We ran PET-OMAD-S (machine-learned potential) on rhombohedral CSi3 [R3m, rhombohedral] and found that its conventional cell volume (hexagonal axes, 24 atoms) is 347.9 Å³.

When In2GaTe3 [P-3m1] is calculated with vdW-DF2, the unit-cell volume (Z = 1) is 206.0 Å³ and the volume per atom is 34.33 Å³.

When tetragonal La5AuS8 [I-4, tetragonal] is calculated with SevenNet-l3i5 (machine-learned potential), the conventional cell volume is 663.6 Å³, the number of formula units Z is 2 and the volume per atom is 23.70 Å³.

When gamma'-molybdenum monocarbide [P63/mmc, hexagonal] is calculated with DFT (r2SCAN), the unit cell volume (8 atoms) is 83.68 Å³ and the volume per atom is 10.46 Å³.

When tetragonal Sn3STe2 [I4/mmm, tetragonal] is calculated with DFT (PBEsol), the volume of the conventional unit cell is 344.5 Å³ and the number of atoms in the cell is 12.

We ran PET-OMAD-S (machine-learned potential) on SnSi2Ge3 [P3m1] and found that its volume of the conventional unit cell (6 atoms) is 141.3 Å³.

When tetragonal HfTiNbN3 [I4mm, tetragonal] is calculated with SevenNet-0 (machine-learned potential), the unit cell volume is 131.5 Å³ and the number of formula units Z is 2.

When orthorhombic pentacopper silicide [Cmmm, orthorhombic] is calculated with vdW-DF2, the cell volume is 158.8 Å³, the number of atoms in the cell is 12 and the volume per atom is 13.24 Å³.

When tetragonal Rb2LiH2(BH4) [P-4m2, tetragonal] is calculated with DFT (r2SCAN), the conventional cell volume (Z = 1) is 146.7 Å³.

We ran hybrid DFT (HSE06) on monoclinic CsCoSe2 [C2/m, monoclinic] and found that its volume of the conventional unit cell (8 atoms) is 189.4 Å³ and its volume per atom is 23.68 Å³.

We ran TM on orthorhombic MgCd3F8 [Immm, orthorhombic] and found that its conventional cell volume is 340.0 Å³ and its number of formula units Z is 2.

When monoclinic HfTi3Si4 [Pm, monoclinic] is calculated with MACE-MPA-0 (machine-learned potential), the unit-cell volume is 123.1 Å³ and the number of formula units Z is 1.